1. Tl2TeCl6 (space group Fm-3m, #225): r2SCAN+rVV10 second-order elastic constant C11 33.3 GPa, second-order elastic constant C12 17.6 GPa, second-order elastic constant C44 12.7 GPa
2. Sr5Si2Sb (space group I4/mcm, #140): DFT (r2SCAN) second-order elastic constant C11 76.0 GPa, second-order elastic constant C12 17.9 GPa, second-order elastic constant C13 20.5 GPa, second-order elastic constant C33 53.1 GPa, second-order elastic constant C44 28.4 GPa, second-order elastic constant C66 30.2 GPa
3. Sc2CoGeSi (space group C2/m): DFT (r2SCAN) second-order elastic constant C46 -0.8 GPa
4. C21H13CdNO4 (space group P-1): r2SCAN+rVV10 second-order elastic constant C45 -0.7 GPa, second-order elastic constant C46 -2.9 GPa, second-order elastic constant C56 6.4 GPa